Calculated properties

[r2SCAN with HSE06 band edges] Cu in contact with InGaP2(001) (remark: this method failed a lab check: a barrier's change between two contacts on one III–V crystal; this method failed a lab check: a barrier's change between two nitrides or other such compounds on Si or Ge): electron barrier = 0.883 eV, hole barrier = 0.851 eV